r²SCAN+rVV10 gives WNb$_2$Se$_6$ in #12 an energy above the ground-state hull of 88 meV/atom, a cohesive energy of the solid of 5.03 eV/atom, a density of states at the Fermi energy of 0.30 per eV per atom, a bare linear specific-heat coefficient γ$_b$ of 6.30 mJ/(mol K²), a calculated density of 7.09 g/cm3 and a spin-orbit-corrected formation energy per atom of -0.784 eV/atom.
r2SCAN predicts that Ru$_2$MgSb$_2$ in #139 has an energy above the ground-state hull of 311 meV/atom, a cohesive energy of the solid of 3.87 eV/atom, a density of states at the Fermi energy of 0.37 per eV per atom, a bare linear specific-heat coefficient γ$_b$ of 4.35 mJ/(mol K²), a calculated density of 7.46 g/cm3 and a spin-orbit-corrected formation energy per atom of 0.012 eV/atom.
r2SCAN predicts that Pu$_2$BaLiN$_4$ in #63 has an energy above the ground-state hull of 0.0 meV/atom, a cohesive energy of the solid of 4.86 eV/atom, a density of states at the Fermi energy of 0.18 per eV per atom, a bare linear specific-heat coefficient γ$_b$ of 3.44 mJ/(mol K²), a calculated density of 9.59 g/cm3 and a spin-orbit-corrected formation energy per atom of -1.258 eV/atom.
r2SCAN gives GaNi$_5$Fe$_6$ in #71 an energy above the ground-state hull of 26 meV/atom, a cohesive energy of the solid of 4.63 eV/atom, a density of states at the Fermi energy of 0.56 per eV per atom, a bare linear specific-heat coefficient γ$_b$ of 15.7 mJ/(mol K²) and a calculated density of 8.45 g/cm3.
r2SCAN gives U$_2$CrN$_3$ in #71 an energy above the ground-state hull of 27 meV/atom, a cohesive energy of the solid of 6.16 eV/atom, a density of states at the Fermi energy of 0.69 per eV per atom, a bare linear specific-heat coefficient γ$_b$ of 9.78 mJ/(mol K²), a calculated density of 12.16 g/cm3 and a spin-orbit-corrected formation energy per atom of -1.395 eV/atom.
r2SCAN predicts that Al$_3$ZnAu$_4$La$_2$ in #115 has an energy above the ground-state hull of 7 meV/atom, a cohesive energy of the solid of 4.15 eV/atom, a density of states at the Fermi energy of 0.58 per eV per atom, a bare linear specific-heat coefficient γ$_b$ of 13.6 mJ/(mol K²), a calculated density of 9.68 g/cm3 and a spin-orbit-corrected formation energy per atom of -0.802 eV/atom.
r2SCAN gives Zr$_7$PS$_{12}$ in #148 an energy above the ground-state hull of 66 meV/atom, a cohesive energy of the solid of 5.64 eV/atom, a density of states at the Fermi energy of 0.28 per eV per atom, a bare linear specific-heat coefficient γ$_b$ of 13.0 mJ/(mol K²) and a calculated density of 3.81 g/cm3.
r2SCAN predicts that Sc2RhGa in Fm-3m has an energy above the ground-state hull of 61 meV/atom, a cohesive energy of the solid of 4.90 eV/atom, a density of states at the Fermi energy of 0.50 per eV per atom, a bare linear specific-heat coefficient γ$_b$ of 4.68 mJ/(mol K²) and a calculated density of 6.17 g/cm3.
r2SCAN gives In$_2$Ag$_5$Ba in #71 an energy above the ground-state hull of 89 meV/atom, a cohesive energy of the solid of 2.80 eV/atom, a density of states at the Fermi energy of 0.42 per eV per atom, a bare linear specific-heat coefficient γ$_b$ of 7.92 mJ/(mol K²) and a calculated density of 7.89 g/cm3.
r2SCAN predicts that CuRhSr$_2$ in #38 has an energy above the ground-state hull of 38 meV/atom, a cohesive energy of the solid of 3.41 eV/atom, a density of states at the Fermi energy of 0.37 per eV per atom, a bare linear specific-heat coefficient γ$_b$ of 3.44 mJ/(mol K²) and a calculated density of 5.29 g/cm3.
r²SCAN+rVV10 predicts that TiTe$_4$ in #124 has an energy above the ground-state hull of 24 meV/atom, a cohesive energy of the solid of 3.46 eV/atom, a density of states at the Fermi energy of 0.29 per eV per atom, a bare linear specific-heat coefficient γ$_b$ of 3.35 mJ/(mol K²), a calculated density of 6.34 g/cm3 and a spin-orbit-corrected formation energy per atom of -0.471 eV/atom.
r²SCAN+rVV10 gives CrGeTe$_6$ in #12 an energy above the ground-state hull of 128 meV/atom, a cohesive energy of the solid of 2.91 eV/atom, a density of states at the Fermi energy of 0.32 per eV per atom, a bare linear specific-heat coefficient γ$_b$ of 6.08 mJ/(mol K²), a calculated density of 6.23 g/cm3 and a spin-orbit-corrected formation energy per atom of -0.060 eV/atom.
r2SCAN predicts that Zn$_5$LaSr$_4$ in #123 has an energy above the ground-state hull of 43 meV/atom, a cohesive energy of the solid of 2.04 eV/atom, a density of states at the Fermi energy of 0.67 per eV per atom, a bare linear specific-heat coefficient γ$_b$ of 15.8 mJ/(mol K²) and a calculated density of 4.73 g/cm3.
r2SCAN predicts that SnAl$_4$Ni$_{15}$ in #123 has an energy above the ground-state hull of 8 meV/atom, a cohesive energy of the solid of 4.73 eV/atom, a density of states at the Fermi energy of 0.55 per eV per atom, a bare linear specific-heat coefficient γ$_b$ of 26.2 mJ/(mol K²), a calculated density of 8.14 g/cm3 and a spin-orbit-corrected formation energy per atom of -0.358 eV/atom.
r2SCAN predicts that Ti5Fe4Al in P4/mmm has an energy above the ground-state hull of 19 meV/atom, a cohesive energy of the solid of 4.82 eV/atom, a density of states at the Fermi energy of 0.58 per eV per atom, a bare linear specific-heat coefficient γ$_b$ of 13.6 mJ/(mol K²) and a calculated density of 5.81 g/cm3.
r2SCAN predicts that Ir$_2$Y$_3$Si$_2$ in #57 has an energy above the ground-state hull of 16 meV/atom, a cohesive energy of the solid of 6.19 eV/atom, a density of states at the Fermi energy of 0.47 per eV per atom, a bare linear specific-heat coefficient γ$_b$ of 7.77 mJ/(mol K²), a calculated density of 8.18 g/cm3 and a spin-orbit-corrected formation energy per atom of -1.051 eV/atom.
r2SCAN predicts that Ir$_2$Rh$_9$Cr in #123 has an energy above the ground-state hull of 22 meV/atom, a cohesive energy of the solid of 5.61 eV/atom, a density of states at the Fermi energy of 1.04 per eV per atom, a bare linear specific-heat coefficient γ$_b$ of 29.4 mJ/(mol K²), a calculated density of 13.72 g/cm3 and a spin-orbit-corrected formation energy per atom of -0.057 eV/atom.
r2SCAN predicts that Pt2VAl in P4/mmm has an energy above the ground-state hull of 31 meV/atom, a cohesive energy of the solid of 5.77 eV/atom, a density of states at the Fermi energy of 0.32 per eV per atom, a bare linear specific-heat coefficient γ$_b$ of 3.04 mJ/(mol K²), a calculated density of 13.44 g/cm3 and a spin-orbit-corrected formation energy per atom of -0.841 eV/atom.
r2SCAN predicts that Sn$_2$FeLa$_6$ in #189 has an energy above the ground-state hull of 27 meV/atom, a cohesive energy of the solid of 4.33 eV/atom, a density of states at the Fermi energy of 0.63 per eV per atom, a bare linear specific-heat coefficient γ$_b$ of 13.32 mJ/(mol K²), a calculated density of 6.54 g/cm3 and a spin-orbit-corrected formation energy per atom of -0.469 eV/atom.
r2SCAN predicts that ZnLi$_2$Si in #194 has an energy above the ground-state hull of 0.0 meV/atom, a cohesive energy of the solid of 2.64 eV/atom, a density of states at the Fermi energy of 0.09 per eV per atom, a bare linear specific-heat coefficient γ$_b$ of 0.84 mJ/(mol K²) and a calculated density of 2.85 g/cm3.
r²SCAN+rVV10 gives TcAg$_6$Br$_{12}$ in #148 an energy above the ground-state hull of 26 meV/atom, a cohesive energy of the solid of 2.70 eV/atom, a density of states at the Fermi energy of 0.40 per eV per atom, a bare linear specific-heat coefficient γ$_b$ of 17.9 mJ/(mol K²) and a calculated density of 5.60 g/cm3.
r2SCAN predicts that Sn$_3$IrCo$_2$Sc$_3$ in #189 has an energy above the ground-state hull of 72 meV/atom, a cohesive energy of the solid of 4.82 eV/atom, a density of states at the Fermi energy of 0.44 per eV per atom, a bare linear specific-heat coefficient γ$_b$ of 9.27 mJ/(mol K²), a calculated density of 8.01 g/cm3 and a spin-orbit-corrected formation energy per atom of -0.542 eV/atom.
r2SCAN gives Ni$_2$TiSc$_2$ in #71 an energy above the ground-state hull of 88 meV/atom, a cohesive energy of the solid of 4.72 eV/atom, a density of states at the Fermi energy of 0.94 per eV per atom, a bare linear specific-heat coefficient γ$_b$ of 11.05 mJ/(mol K²) and a calculated density of 5.06 g/cm3.
r2SCAN predicts that TiHfCSb in #187 has an energy above the ground-state hull of 42 meV/atom, a cohesive energy of the solid of 6.09 eV/atom, a density of states at the Fermi energy of 0.55 per eV per atom, a bare linear specific-heat coefficient γ$_b$ of 5.16 mJ/(mol K²), a calculated density of 9.26 g/cm3 and a spin-orbit-corrected formation energy per atom of -0.784 eV/atom.
r2SCAN gives SnAlGa in #216 an energy above the ground-state hull of 139 meV/atom, a cohesive energy of the solid of 3.09 eV/atom, a density of states at the Fermi energy of 0.12 per eV per atom, a bare linear specific-heat coefficient γ$_b$ of 0.87 mJ/(mol K²), a calculated density of 5.16 g/cm3 and a spin-orbit-corrected formation energy per atom of 0.141 eV/atom.
r2SCAN predicts that RbAg$_2$C$_2$O$_6$ in #2 has an energy above the ground-state hull of 50 meV/atom, a cohesive energy of the solid of 4.66 eV/atom, a density of states at the Fermi energy of 0.21 per eV per atom, a bare linear specific-heat coefficient γ$_b$ of 5.5 mJ/(mol K²) and a calculated density of 4.07 g/cm3.
r2SCAN gives Ga$_3$Mn$_4$Nb$_2$C$_3$ in #15 an energy above the ground-state hull of 52 meV/atom, a cohesive energy of the solid of 5.06 eV/atom, a density of states at the Fermi energy of 0.35 per eV per atom, a bare linear specific-heat coefficient γ$_b$ of 9.8 mJ/(mol K²) and a calculated density of 7.27 g/cm3.
r2SCAN predicts that Al$_3$AuIrNiZr$_3$ in #174 has an energy above the ground-state hull of 3 meV/atom, a cohesive energy of the solid of 5.61 eV/atom, a density of states at the Fermi energy of 0.25 per eV per atom, a bare linear specific-heat coefficient γ$_b$ of 5.22 mJ/(mol K²), a calculated density of 8.57 g/cm3 and a spin-orbit-corrected formation energy per atom of -0.842 eV/atom.
r2SCAN gives Co$_2$MoTa$_3$ in #42 an energy above the ground-state hull of 85 meV/atom, a cohesive energy of the solid of 6.61 eV/atom, a density of states at the Fermi energy of 0.79 per eV per atom, a bare linear specific-heat coefficient γ$_b$ of 11.22 mJ/(mol K²), a calculated density of 14.02 g/cm3 and a spin-orbit-corrected formation energy per atom of -0.130 eV/atom.
r2SCAN gives Rh$_3$Ni in #47 an energy above the ground-state hull of 36 meV/atom, a cohesive energy of the solid of 5.21 eV/atom, a density of states at the Fermi energy of 1.39 per eV per atom, a bare linear specific-heat coefficient γ$_b$ of 13.16 mJ/(mol K²) and a calculated density of 11.67 g/cm3.
r2SCAN predicts that LaY3Ru in Cm has an energy above the ground-state hull of 65 meV/atom, a cohesive energy of the solid of 4.69 eV/atom, a density of states at the Fermi energy of 0.83 per eV per atom, a bare linear specific-heat coefficient γ$_b$ of 9.75 mJ/(mol K²) and a calculated density of 5.72 g/cm3.
r2SCAN gives Sn$_8$AgSr$_2$ in #123 an energy above the ground-state hull of 135 meV/atom, a cohesive energy of the solid of 3.16 eV/atom, a density of states at the Fermi energy of 0.46 per eV per atom, a bare linear specific-heat coefficient γ$_b$ of 12.1 mJ/(mol K²), a calculated density of 6.65 g/cm3 and a spin-orbit-corrected formation energy per atom of -0.198 eV/atom.